Compound  Symmetry  Functional  Result
tetragonal cobalt(II) metavanadate (CoV₂O₆)  I4/mmm  r2SCAN+U  conventional cell volume 976.7 Å³; number of atoms in the cell 36
rhombohedral Al₅P₃Sb₂  R3m  PBE  conventional cell volume (hexagonal axes) 729.8 Å³; number of formula units Z 3
tetragonal CsCuF₄  I4/mcm  r²SCAN  conventional cell volume 376.3 Å³; number of formula units Z 4
hexagonal titanium carbosilicide (Ti₃SiC₂)  P6₃/mmc  OFR2  conventional cell volume (Z = 2) 142.9 Å³
monoclinic Sr₂BiScO₆  P2₁/c  HSE06  conventional cell volume (20 atoms) 273.8 Å³
monoclinic metatelluric acid (H₂TeO₄)  P2₁  r2SCAN+rVV10  conventional cell volume (Z = 2) 129.5 Å³
BaSrTiSnO6  I-4  revPBE  conventional cell volume 276.4 Å³; number of atoms in the cell 20; volume per atom 13.82 Å³
tetragonal MgTi₂MnIr₂Al₂  P-4m2  r²SCAN  conventional cell volume 118.1 Å³; number of atoms in the cell 8
orthorhombic LaTa₅N₄  Cmcm  r²SCAN  conventional cell volume (40 atoms) 553.6 Å³; volume per atom 13.84 Å³
tetragonal HfIrCoAl  I-4m2  SevenNet-0 (machine-learned potential)  conventional cell volume (Z = 2) 119.4 Å³; volume per atom 14.93 Å³
TiSSe  P-6m2  PBE+D3(BJ)  conventional cell volume 118.0 Å³; number of atoms in the cell 6; volume per atom 19.67 Å³
cubic LiNbRuSi  F-43m  r²SCAN  conventional cell volume 218.4 Å³; number of atoms in the cell 16
Nb4Mn4Ni4Zn3Ga  P-43m  PBEsol  conventional cell volume (16 atoms) 205.2 Å³
monoclinic Cu₂CdSiSSe₃  Cm  PET-OMat-S (machine-learned potential)  conventional cell volume 353.5 Å³; number of atoms in the cell 16; volume per atom 22.10 Å³
monoclinic C₉N₃Cl₃  C2  r2SCAN+D4  conventional cell volume (Z = 2) 558.3 Å³
Fe6PtAu  P4/mmm  PBEsol  conventional cell volume (8 atoms) 100.9 Å³
trigonal Mg₂LaS₃  P-3m1  HSE06  conventional cell volume 120.5 Å³; number of atoms in the cell 6
monoclinic PtCo₂NiSi₄  Pm  PET-OMat-S (machine-learned potential)  conventional cell volume (Z = 1) 102.2 Å³
YPt2PbP  P4/nmm  PET-MAD-S 1.6 (machine-learned potential)  conventional cell volume 204.7 Å³; number of atoms in the cell 10
tetragonal ErSc₂Ga₄  I4/mmm  PBEsol  conventional cell volume (14 atoms) 272.5 Å³
kesterite Cu₂ZnGeTe₄  -  r²SCAN  conventional cell volume 434.9 Å³; number of formula units Z 2
monoclinic K₂N₂F  C2/m  LDA  conventional cell volume (Z = 2) 165.6 Å³
RbKZn2P2  P-3m1  r2SCANh+SOC  conventional cell volume 150.8 Å³; number of formula units Z 1; volume per atom 25.14 Å³
rhombohedral Ba₆Ni₃Sc₂IrO₁₈  R-3m  r2SCAN+U  conventional cell volume (hexagonal axes) 1235 Å³; number of formula units Z 3
monoclinic ZnSbS₃  C2/m  r2SCAN+D3(BJ)  conventional cell volume (20 atoms) 462.5 Å³
BaCd2As2  P63/mmc  r2SCAN+rVV10  conventional cell volume 272.4 Å³; number of formula units Z 2
monoclinic Mg₃Ga₄O₉  C2/m  r²SCAN  conventional cell volume 650.9 Å³; number of formula units Z 4
Th2S3-type dititanium trioxide  -  r²SCAN  conventional cell volume 180.0 Å³; number of formula units Z 4
monoclinic Rb₄CdO₃  Cc  r²SCAN  conventional cell volume 801.9 Å³; number of atoms in the cell 32
tetragonal MgZrN₂  I4₁/amd  PBEsol  conventional cell volume (16 atoms) 180.5 Å³; volume per atom 11.28 Å³
orthorhombic InGa₄P₃Sb₂  Imm2  r²SCAN  conventional cell volume 490.5 Å³; number of atoms in the cell 20; volume per atom 24.53 Å³
monoclinic SnSi₄Ge₄C  Cm  PBEsol  conventional cell volume (Z = 2) 395.5 Å³